Compound & Space group & lab value & Method & Result \\
\hline
BaPt$_{2}$Ge & Pnma & - & DFT (r2SCAN) & energy above hull 10 meV/atom; cohesive energy 5.17 eV/atom; states at Fermi level 0.43 per eV per atom; unenhanced Sommerfeld coefficient 4.08 mJ/(mol K²); density 10.86 g/cm³; formation energy with spin-orbit coupling -0.807 eV/atom \\
cubic scandium dodecaboride (ScB12) & - & density 2.836 g/cm³ (cubic, X-ray density) & DFT (r2SCAN) & energy above hull 0.0 meV/atom; cohesive energy 6.25 eV/atom; states at Fermi level 0.08 per eV per atom; unenhanced Sommerfeld coefficient 2.3 mJ/(mol K²); density 2.86 g/cm³ \\